Calculated properties

1. tetragonal CSbY<sub>3</sub> (P4/mbm, #127), Sb-121 Moessbauer spectrometry: r2SCAN isomer shift (IS) at the Sb site relative to InSb 1.81 mm/s, quadrupolar coupling constant at the Sb nucleus -3.81 mm/s, principal EFG component V<sub>zz</sub> at the Sb site 8.69 ×10²¹ V/m², antimony electric field gradient (EFG) asymmetry parameter 0.17
2. EuNi2Sb2 (I4/mmm), 121Sb Mössbauer spectrum: r2SCAN isomer shift (IS) at the Sb site relative to InSb 1.46 mm/s, quadrupolar coupling constant at the Sb nucleus -9.45 mm/s, principal EFG component V<sub>zz</sub> at the Sb site 21.6 ×10²¹ V/m², antimony electric field gradient (EFG) asymmetry parameter 0.00